DFT results

r²SCAN run on LuScO3 (P63cm), at 600 K finished: phonon thermal conductivity = 4.7 W m⁻¹ K⁻¹, isotopically pure κ_ph = 4.8 W m⁻¹ K⁻¹, phonon thermal conductivity for a grain size of 100 nm = 3.4 W m⁻¹ K⁻¹, thermal diffusivity of the lattice = 1.6 mm²/s, isochoric heat capacity Cv = 3.00 MJ/(m³ K), mode-heat-capacity-weighted average anharmonic linewidth as a percentage of frequency = 4.3
MACE-MPA-0 (machine-learned potential) run on ordered Mg₀.₂₅Hg₀.₅Zn₀.₂₅Te (Pmm2, no. 25) finished: K_0 = 37 GPa
GGA-PBEsol run on Al₂WTa (Pm, no. 6) finished: lattice constant a = 2.775 Å, lattice constant b = 4.490 Å, c = 5.074 Å, density ρ = 11.09 g cm⁻³, ⟨d_NN⟩ = 2.665 Å, β (conventional cell) = 97.19 °
r2SCAN+rVV10 run on Cs₂TeS₄ (C2/m, no. 12) finished: zz component of the S electric-field-gradient tensor in its principal axis system = 22.9 ×10²¹ V/m², EFG asymmetry parameter η at the S site = 0.69, magnitude of C_Q(S) = 38.4 MHz, highest NQR transition frequency for S = 20.7 MHz
r2SCAN+SOC run on Na2TaNbSe4 (P-6m2) finished: valence-band spin-splitting energy = 350 meV, energy separation of the spin-split conduction bands = 14 meV
r²SCAN run on W₃Zr₂Si (P4₃32, no. 212) finished: K_0 = 202 GPa
GGA-PBEsol run on InBi₃O₆ (R-3, no. 148), zinc substitutional on indium (site 2 of 2), on 1 of 4 sublattice sites finished: computed max. energy gap near E_F = 2.029 eV, computed occupied-unoccupied gap = 0.000 eV
HSE run on Tl5AcSe4 (C2/m) finished: computed band-gap energy = 0.94 eV
r²SCAN run on Ga₆Zn₆Mg (Immm, no. 71) finished: intraband plasma frequency = 6.61 eV, root mean square (RMS) electron velocity on the Fermi surface = 9.96 ×10⁵ m/s, resistivity–mean free path product (ρλ) = 12.0 ×10⁻¹⁶ Ω m², smallest intraband plasma frequency = 5.84 eV, ħω_p (max) = 7.33 eV, electrical resistivity times electron mean free path (ρ·λ) for transport along the best axis = 10.2 ×10⁻¹⁶ Ω m²
MACE-MPA-0 (machine-learned potential) run on Ga₆HgCd₂Hf₃ (C2/m, no. 12) finished: modulus of rigidity (Hill average) = 42.73 GPa, E_VRH = 111.8 GPa, highest Gamma-point phonon wavenumber of the calculated cell = 180.2 cm^-1, energy relative to the composition-weighted average of HfHgGa₂ and HfCdGa₂ in their P4/mmm forms = 0.521 meV atom⁻¹, Poisson's ratio (Hill) = 0.308, polycrystalline longitudinal elastic wave velocity v_l = 3.847 km/s
r2SCAN+rVV10 run on TbMg(110)/cubic CdSe(110) stack (remark: this method failed a lab check: work of separation) finished: work of interfacial separation = 1.78 J/m^2
r²SCAN run on Sn₂Rh₂Mg₇ (Immm, no. 71) finished: unscreened Drude plasma frequency ħω_p = 5.01 eV, unscreened plasma energy (minimum over polarisation directions) = 4.65 eV, energy of the lowest plasmon mode = 12.89 eV, plasmonic figure of merit −ε′/ε″ at 633 nm = 0.10, solar absorptance at zero transmittance = 38 %, light transmittance τ_v of a 10 nm layer = 24 %